Ba3Pd2Zn2 (space group Immm)
functional: r2SCAN
phonon energy at which the cumulative resistivity at 77 K reaches 50% of its total: 7.2 meV

4H-carborundum, (V(C)–P(C)) defect complex
functional: HSE06
metastable (+/0) level relative to the valence band maximum: 2.28 eV
metastable (+/0) level's depth below the conduction band minimum: 0.86 eV
metastable (0/-) level relative to the valence band maximum: 2.21 eV
metastable (0/-) level's depth below the conduction band minimum: 0.93 eV

V3AsTe3 (space group P63/m)
functional: r2SCAN
one-dimensional rms displacement of V atoms at 0 K: 0.043 angstrom
one-dimensional rms displacement of As atoms at 0 K: 0.040 angstrom
one-dimensional rms displacement of Te atoms at 0 K: 0.036 angstrom

AgCa5Cu2 (space group I4/mcm)
functional: r2SCAN
shear modulus G: 14.8 GPa
E: 38.6 GPa
negative ratio of transverse to axial strain: 0.30
calculated density: 3.26 g cm⁻³
modulus of hydrostatic compression: 32.6 GPa
Ranganathan–Ostoja-Starzewski anisotropy index: 0.20

Zr4RuPd (space group P4/mmm)
functional: rev-vdW-DF2
remark: doubtful: it includes the strain energy of another functional's geometry
formation enthalpy: -0.46 eV atom⁻¹

NiSiZr4 (space group P4/mcc)
functional: r2SCAN
average Bader volume per Zr atom: 18.4 Å³
average Bader volume per Ni atom: 18.8 Å³
average Bader volume per Si atom: 21.5 Å³

CdMg3Zn (space group Imm2), under 1 GPa
functional: HSEsol
computed E_gap: 0.00 eV

CaCl6Cs2Sr (space group Fm-3m)
functional: r²SCAN+rVV10
n-type DOS effective mass: 0.41 m_e
N_c at room temperature: 6.5e+18 per cm³
energy separation to the next conduction band: 0.30 eV
m_h*: 2.6 m_e
density-of-states mass m_d* for holes: 9.5 m_e
valence band effective density of states N_v at room temperature: 7.4e+20 per cm³

Al5Co2Hf2Pd (space group P4/mbm)
functional: r2SCAN
interband imaginary permittivity ε″ at 3 eV: 13
interband imaginary permittivity ε″ at 5 eV: 9.1

Ag5Ca4Cu2 (space group P2/m)
functional: r2SCAN
zz component of the Cu electric-field-gradient tensor in its principal axis system: 4.44 ×10²¹ V/m²
EFG asymmetry parameter η at the Cu site: 0.21
magnitude of C_Q(Cu): 23.6 MHz
highest Cu NQR frequency: 11.9 MHz

Cu3GeS4 (space group I-42m)
functional: r2SCAN
shear modulus G: 34.0 GPa
E: 90.2 GPa
negative ratio of transverse to axial strain: 0.33
calculated density: 4.53 g cm⁻³
modulus of hydrostatic compression: 86.7 GPa
Ranganathan–Ostoja-Starzewski anisotropy index: 1.0

Au2I4KTl (space group I222)
functional: r2SCAN
remark: doubtful: two programs disagree under PBEsol
hole effective mass (harmonic mean over directions): 1.904 m_e

CaSiSr (space group F-43m)
functional: r2SCAN
computed E_gap: 0.66 eV

C11H14N2O4 (space group P21)
functional: HSE06
computed smallest valence-to-conduction band separation at the same k-point: 2.89 eV
computed electronic band gap E_g with SOC included: 2.89 eV

AuPd5Sn3 (space group P63/mcm)
functional: r2SCAN
reflectivity at 450 nm: 45 %
reflectivity at 550 nm: 51 %
reflectivity at 633 nm: 57 %
reflectivity at 650 nm: 58 %

In2PbSn (space group F222)
functional: HISS
computed E_gap: 0.00 eV